compound & symmetry & method & result \\
\hline
InPdZrLi & F-43m, #216 & r2SCAN & unit cell volume 276.0 Å³; number of atoms in the cell 16 \\
rammelsbergite (NiAs2) & Pnnm, #58 & PBEsol & unit cell volume 95.94 Å³; number of formula units Z 2; volume per atom 15.99 Å³ \\
Ni12Fe5La2 & R32, #155 & r2SCAN & unit cell volume (hexagonal axes, 57 atoms) 751.8 Å³; volume per atom 13.19 Å³ \\
ordered Ga0.5Al0.5As0.75P0.25 & Fmm2, #42 & SevenNet-0 (machine-learned potential) & unit cell volume 732.1 Å³; number of atoms in the cell 32 \\
distorted antiperovskite Ca3AsN & - & r2SCAN & unit cell volume 426.6 Å³; number of formula units Z 4 \\
MgGeSn4O6 & P4mm, #99 & rev-vdW-DF2 & unit cell volume (Z = 1) 203.1 Å³ \\
Al3Mo3Nb2TaTi3 & Cmm2, #35 & HSE06 & unit cell volume (Z = 2) 390.8 Å³; volume per atom 16.28 Å³ \\
TaTi2SiC4 & P3m1 & HSE06 & unit cell volume 100.7 Å³; number of formula units Z 1 \\
K8Cs3SbTe4 & I4/m, #87 & r²SCAN+rVV10 & unit cell volume (32 atoms) 1462 Å³ \\
SnBa2GeO6 & P-3m1, #164 & r2SCAN & unit cell volume 154.6 Å³; number of formula units Z 1; volume per atom 15.46 Å³ \\
Fe5Co4Ni & P4/m & r2SCAN & unit cell volume 114.6 Å³; number of atoms in the cell 10 \\
NbTaS3 & P6322, #182 & r2SCAN & unit cell volume 369.8 Å³; number of formula units Z 4 \\
InNiPd & P4/nmm, #129 & HSE06 & unit cell volume (Z = 2) 95.46 Å³ \\
AgCa3 & P-6m2, #187 & MACE-MPA-0 (machine-learned potential) & unit cell volume 145.6 Å³; number of atoms in the cell 4; volume per atom 36.41 Å³ \\
PrYO2 & R-3m & PBEsol & unit cell volume (hexagonal axes, Z = 3) 228.2 Å³; volume per atom 19.02 Å³ \\
Pt4Ru4Mo4WTa3 & Immm, #71 & HISS & unit cell volume 478.1 Å³; number of atoms in the cell 32 \\
V2NiS4 & Fd-3m, #227 & r2SCAN & unit cell volume 933.5 Å³; number of formula units Z 8; volume per atom 16.67 Å³ \\
LaSrSi2 & Cmcm, #63 & r²SCAN+D3(BJ) & unit cell volume (Z = 4) 424.1 Å³ \\
TiB & Pnma & optB88-vdW & unit cell volume (8 atoms) 85.63 Å³; volume per atom 10.70 Å³ \\
VAg3O4 & P-43m, #215 & AM05 & unit cell volume (8 atoms) 121.1 Å³; volume per atom 15.13 Å³ \\
AlB2-type ScB2 & P6/mmm & HSE06 & unit cell volume (3 atoms) 29.88 Å³ \\
Pt2PdCo2 & P41212, #92 & r2SCAN & unit cell volume (Z = 4) 273.6 Å³ \\
Li5NaCl4Br2 & C2/m, #12 & PBEsol & unit cell volume 444.2 Å³; number of formula units Z 2 \\
hcp Ti & - & GFN1-xTB (tight binding) & unit cell volume 36.59 Å³; number of atoms in the cell 2 \\